DFT results

* Co2Sn13 (P-1): DFT (r2SCAN) energy above hull 126 meV/atom, cohesive energy 3.33 eV/atom, states at Fermi level 0.35 per eV per atom, unenhanced Sommerfeld coefficient 12.6 mJ/(mol K²), density 7.11 g/cm³, formation energy with spin-orbit coupling 0.129 eV/atom
* PbTiO3 (lead titanium oxide) (P2_1/m): DFT (r2SCAN) isochoric heat capacity (50 K) 26.0 J/(mol K), isochoric heat capacity (100 K) 50.0 J/(mol K), isochoric heat capacity (200 K) 82.0 J/(mol K), isochoric heat capacity (298 K) 98.5 J/(mol K), isochoric heat capacity (600 K) 116.5 J/(mol K), isochoric heat capacity (1000 K) 121.5 J/(mol K); vs measured: PbTiO3 (P4mm): heat capacity = 104.4 J/(mol K) (298 K)
* Suzuki phase Li6MgBr8: r2SCAN, quasi-harmonic to first order, at constant pressure, with the electrons' part, if any heat capacity at constant pressure at 300 K by r2SCAN 387 J/(mol K)
* MgTiPdIn (F-43m): PBEsol+DMFT electronic heat capacity coefficient γ 6.736 mJ/(mol K²)
* amorphous Si14C86 (mass density 2.737 g cm⁻³): r2SCAN+rVV10 (remark: a learned potential made the glass) vibrational entropy at 300 K 0.832 k_B per atom, zero-point energy 149 meV/atom
* L12 VCo3: DFT (r2SCAN) isochoric heat capacity (50 K) 13.6 J/(mol K), isochoric heat capacity (100 K) 51.2 J/(mol K), isochoric heat capacity (200 K) 82.8 J/(mol K), isochoric heat capacity (298 K) 91.6 J/(mol K), isochoric heat capacity (600 K) 97.6 J/(mol K), isochoric heat capacity (1000 K) 99.2 J/(mol K)
* ScRu (Imma): DFT (r2SCAN) energy above hull 97 meV/atom, cohesive energy 5.62 eV/atom, states at Fermi level 0.53 per eV per atom, unenhanced Sommerfeld coefficient 2.48 mJ/(mol K²), density 7.30 g/cm³; vs measured: ScRu (B2, Pm-3m): density = 7.4 g/cm³
* Y3S5 (P2_1): PET-MAD, harmonic, on a structure that the potential relaxed and DFT didn't ratio of the lowest phonon gap's upper edge to its lower (1 if there is no gap) by a learned potential 1.15, zero-point energy by a learned potential 37.0 meV per atom, vibrational entropy at 298 K by a learned potential 237.6 J/(mol K)
* Ca5Zn4Ge (P4/mmm): DFT (r2SCAN) energy above hull 109 meV/atom, cohesive energy 2.32 eV/atom, states at Fermi level 0.59 per eV per atom, unenhanced Sommerfeld coefficient 13.9 mJ/(mol K²), density 3.67 g/cm³
* Au4Zn5 (C2/m): DFT (r2SCAN) energy above hull 27 meV/atom, cohesive energy 2.53 eV/atom, states at Fermi level 0.25 per eV per atom, unenhanced Sommerfeld coefficient 5.22 mJ/(mol K²), density 13.24 g/cm³, formation energy with spin-orbit coupling -0.205 eV/atom
* Pd14Te (P-1): DFT (r2SCAN) energy above hull 15 meV/atom, cohesive energy 4.05 eV/atom, states at Fermi level 1.15 per eV per atom, unenhanced Sommerfeld coefficient 40.8 mJ/(mol K²), density 11.62 g/cm³, formation energy with spin-orbit coupling -0.066 eV/atom
* La4PNS2 (P2/m): DFT (r2SCAN) energy above hull 66 meV/atom, cohesive energy 5.76 eV/atom, states at Fermi level 0.34 per eV per atom, unenhanced Sommerfeld coefficient 6.40 mJ/(mol K²), density 5.65 g/cm³
* Y2Ru3Ge5 (Ibam), element: Y: PBEsol, harmonic, at constant volume harmonic heat capacity at 298 K by PBEsol 234 J/(mol K)
* MgNi2Al (Fm-3m): DFT (r2SCAN) lowest optical phonon at the zone centre (negative if imaginary) 169.5 cm⁻¹, mean linear thermal expansion coefficient at 300 K 12.54 10⁻⁶/K, mean Grüneisen parameter at 300 K 1.717, heat capacity at constant pressure at 300 K 92.36 J/(mol K), entropy at 298.15 K 104.64 J/(mol K)
* Ca3Zn8In3 (Immm): DFT (r2SCAN) energy above hull 58 meV/atom, cohesive energy 2.11 eV/atom, states at Fermi level 0.38 per eV per atom, unenhanced Sommerfeld coefficient 12.7 mJ/(mol K²), density 5.78 g/cm³
* Cr3Si-type triniobium aluminide (Nb3Al): PBEsol+DMFT electronic heat capacity coefficient γ 20.936 mJ/(mol K²); vs measured: Sommerfeld coefficient = 30 mJ/(mol K²) (A15, unirradiated, derived from upper critical field slope, Hc2 slope and resistivity)
* Ba2Cu5Zn12 (R-3m): DFT (r2SCAN) energy above hull 64 meV/atom, cohesive energy 2.30 eV/atom, states at Fermi level 0.31 per eV per atom, unenhanced Sommerfeld coefficient 13.7 mJ/(mol K²), density 7.30 g/cm³
* Sc2MoInC (P4/mmm): DFT (r2SCAN) energy above hull 106 meV/atom, cohesive energy 5.24 eV/atom, states at Fermi level 0.47 per eV per atom, unenhanced Sommerfeld coefficient 5.50 mJ/(mol K²), density 6.05 g/cm³
* BaMn2C2 (I4/mmm), (101)-oriented surface, 10.2-Å-thick slab: PBEsol+DMFT electronic heat capacity coefficient γ 31.260 mJ/(mol K²)
* Pt3RhSe8 (R-3m): r2SCAN+rVV10 energy above hull 39 meV/atom, cohesive energy 4.24 eV/atom, states at Fermi level 0.31 per eV per atom, unenhanced Sommerfeld coefficient 8.8 mJ/(mol K²), density 8.39 g/cm³, formation energy with spin-orbit coupling -0.421 eV/atom
* Y2FeIr3P4 (P-4m2): DFT (r2SCAN) energy above hull 83 meV/atom, cohesive energy 5.80 eV/atom, states at Fermi level 0.47 per eV per atom, unenhanced Sommerfeld coefficient 11.1 mJ/(mol K²), density 9.71 g/cm³, formation energy with spin-orbit coupling -1.014 eV/atom
* La4Mg7Ge6 (C2/m): DFT (r2SCAN) energy above hull 0.0 meV/atom, cohesive energy 3.66 eV/atom, states at Fermi level 0.29 per eV per atom, unenhanced Sommerfeld coefficient 11.7 mJ/(mol K²), density 4.76 g/cm³
* LiNi5 (R32): PBEsol+DMFT electronic heat capacity coefficient γ 107.46 mJ/(mol K²)
* Ag3Ge4Te8 (C2/m): r2SCAN+rVV10 energy above hull 52 meV/atom, cohesive energy 3.06 eV/atom, states at Fermi level 0.46 per eV per atom, unenhanced Sommerfeld coefficient 16.4 mJ/(mol K²), density 6.99 g/cm³, formation energy with spin-orbit coupling -0.010 eV/atom
* SrInAlGe2 (P3m1): DFT (r2SCAN) energy above hull 36 meV/atom, cohesive energy 3.52 eV/atom, states at Fermi level 0.07 per eV per atom, unenhanced Sommerfeld coefficient 0.80 mJ/(mol K²), density 4.97 g/cm³
* amorphous As36Ge5Se59: r2SCAN+rVV10 (remark: a learned potential made the glass) vibrational entropy at 300 K 4.97 k_B per atom, zero-point energy 26.8 meV/atom
* VTiMo2Te8 (Pmm2): PBEsol+DMFT electronic heat capacity coefficient γ 26.20 mJ/(mol K²)
* Nb3Fe8Al (R3m): DFT (r2SCAN) energy above hull 29 meV/atom, cohesive energy 5.10 eV/atom, states at Fermi level 0.74 per eV per atom, unenhanced Sommerfeld coefficient 20.9 mJ/(mol K²), density 7.82 g/cm³
* Ba2NiP (Imm2): r2SCAN+rVV10 energy above hull 129 meV/atom, cohesive energy 3.89 eV/atom, states at Fermi level 0.34 per eV per atom, unenhanced Sommerfeld coefficient 3.20 mJ/(mol K²), density 4.21 g/cm³
* Sc5IrAl4 (P4/mmm): DFT (r2SCAN) energy above hull 42 meV/atom, cohesive energy 4.77 eV/atom, states at Fermi level 0.39 per eV per atom, unenhanced Sommerfeld coefficient 9.2 mJ/(mol K²), density 4.68 g/cm³, formation energy with spin-orbit coupling -0.604 eV/atom
* HfMnNi6 (P6_3/mmc): DFT (r2SCAN) energy above hull 58 meV/atom, cohesive energy 4.98 eV/atom, states at Fermi level 0.67 per eV per atom, unenhanced Sommerfeld coefficient 12.64 mJ/(mol K²), density 10.19 g/cm³, formation energy with spin-orbit coupling -0.296 eV/atom
* Hf6CoSe2 (P-62m), +2.4% [1-100] uniaxial strain: PBEsol+DMFT electronic heat capacity coefficient γ 11.115 mJ/(mol K²)